Ba2Zr7O16 in R-3, interstitial H, in the growth that favours it most
functional: r2SCAN with HSE06 band edges
E_f(q = +1, EF = E_VBM): -2.07 eV
E_f(q = -1, EF = E_VBM): 5.72 eV

Mg4TeSe2S in P-4m2, no. 115, magnesium-site aluminum (Al_{Mg}), site 2g at 0 0.5 0.15, in the growth that favours it most
functional: r2SCAN+rVV10 with HSE06 band edges
remark: further charges may be stable
E_f(q = +1, EF = E_VBM): -1.39 eV
E_f(q = -1, EF = E_VBM): 4.04 eV

Y6TeO12 in R-3, no. 148, yttrium self-interstitial (Y_{i}), in the growth that favours it most
functional: r2SCAN with HSE06 band edges
remark: further charges may be stable
E_f(q = +3, EF = E_VBM): -2.32 eV
E_f(q = +2, EF = E_VBM): 0.72 eV
E_f(q = +1, EF = E_VBM): 2.60 eV

Sc2TeS2 in Immm, no. 71, tellurium self-interstitial (Te_{i}), in the growth that favours it most
functional: r2SCAN+rVV10 with HSE06 band edges
E_f(q = +4, EF = E_VBM): 0.47 eV
E_f(q = +3, EF = E_VBM): 0.69 eV
E_f(q = +2, EF = E_VBM): 0.89 eV
E_f(q = +1, EF = E_VBM): 0.78 eV
E_f(q = 0, EF = E_VBM): 0.45 eV

wurtzite ZnS in P6_3mc, no. 186, hydrogen interstitial defect (H_{i}), in the growth that favours it most
functional: r2SCAN with HSE06 band edges
E_f(q = +1, EF = E_VBM): 0.40 eV
E_f(q = 0, EF = E_VBM): 2.99 eV
E_f(q = -1, EF = E_VBM): 4.70 eV

Sr2ZnN2 in I4/mmm, Sr vacancy, in the growth that favours it most
functional: r2SCAN with HSE06 band edges
E_f(q = +2, EF = E_VBM): 3.20 eV
E_f(q = -2, EF = E_VBM): 5.78 eV

LaPdSbO6 in P312, no. 149, antimony antisite on the palladium site (Sb_{Pd}), in equilibrium with the phases into which the crystal would decompose
functional: r2SCAN with HSE06 band edges
remark: further charges may be stable
E_f(q = +1, EF = E_VBM): -2.54 eV

BaYCuSe3 in Cmcm, Mg on Cu's site, in the growth that favours it most
functional: r2SCAN+rVV10 with HSE06 band edges
remark: further charges may be stable
E_f(q = +1, EF = E_VBM): -0.54 eV
E_f(q = 0, EF = E_VBM): 1.19 eV

Ag10Si4O13 in P-1, Sr on Ag's site, site 2i at 0.21 0.17 0.56, in equilibrium with the phases into which the crystal would decompose
functional: r2SCAN with HSE06 band edges
E_f(q = +1, EF = E_VBM): -0.42 eV
E_f(q = 0, EF = E_VBM): 1.16 eV

chalcopyrite AgInTe2, tellurium antisite on the indium site (Te_{In}), in the growth that favours it most
functional: r2SCAN+rVV10 with HSE06 band edges
E_f(q = +1, EF = E_VBM): 1.06 eV
E_f(q = 0, EF = E_VBM): 1.42 eV
E_f(q = -1, EF = E_VBM): 2.06 eV

Mg3TeSe2 in Cc, no. 9, magnesium-site vanadium, site 4a at 0.03 0.41 0.02, in the growth that favours it most
functional: r2SCAN+rVV10 with HSE06 band edges
E_f(q = +3, EF = E_VBM): 0.40 eV
E_f(q = +2, EF = E_VBM): -0.21 eV
E_f(q = +1, EF = E_VBM): -0.35 eV
E_f(q = 0, EF = E_VBM): 1.20 eV
E_f(q = -1, EF = E_VBM): 4.39 eV
E_f(q = -2, EF = E_VBM): 8.45 eV

anosovite-type Ta3N5, tantalum self-interstitial (Ta_{i}), in equilibrium with the phases into which the crystal would decompose
functional: r2SCAN with HSE06 band edges
remark: further charges may be stable
E_f(q = +5, EF = E_VBM): -6.91 eV
E_f(q = +4, EF = E_VBM): -5.35 eV
E_f(q = +3, EF = E_VBM): -3.53 eV
E_f(q = +2, EF = E_VBM): -1.52 eV

CuAuGa2O4 in P-6m2, no. 187, gold-site vacancy (V_{Au}), in the growth that favours it most
functional: r2SCAN with HSE06 band edges
E_f(q = 0, EF = E_VBM): 0.68 eV
E_f(q = -1, EF = E_VBM): 0.74 eV

AgZn3InS5 in P1, no. 1, sulfur-site fluorine (F_{S}), site 1a at 0.39 0.02 0.99, in the growth that favours it most
functional: r2SCAN with HSE06 band edges
remark: further charges may be stable
E_f(q = +1, EF = E_VBM): 0.04 eV
E_f(q = -1, EF = E_VBM): 3.42 eV

cubic GaAs, gallium-site zirconium (Zr_{Ga}), in the growth that favours it most
functional: r2SCAN with HSE06 band edges
E_f(q = +1, EF = E_VBM): 1.59 eV
E_f(q = 0, EF = E_VBM): 2.63 eV
E_f(q = -1, EF = E_VBM): 4.37 eV

monoclinic HfO2 in P2_1/c, no. 14, molybdenum interstitial defect (Mo_{i}), in the growth that favours it most
functional: r2SCAN with HSE06 band edges
remark: further charges may be stable
E_f(q = 0, EF = E_VBM): 6.30 eV